C7H5AlCl2O2 (P-1, No. 2) was studied in r2SCAN+rVV10, where its E above hull equals 166 meV/atom, its energy of cohesion equals 5.22 eV/atom and its calculated density equals 1.66 g cm⁻³.
Bi3Sc4Se (Cmmm, No. 65) was studied in r2SCAN+rVV10, where its Fermi-level density of states g(E_F) in the presence of SOC equals 0.37 per eV per atom.
Within r²SCAN, Ag3F6Pd (P2_1/c, No. 14) is found to have a phonon free energy at 50 K of 34 meV/atom, a phonon free energy at 100 K of 29 meV/atom, a phonon free energy at 200 K of 7 meV/atom, a phonon free energy at 298 K of -24 meV/atom, a phonon free energy at 600 K of -163 meV/atom and a phonon free energy at 1000 K of -406 meV/atom.
H4Hg3Sn (P-1, No. 2) was studied in r²SCAN, where its real part of the dielectric function at 633 nm equals -9.8 and its ε_2 at 633 nm equals 5.7.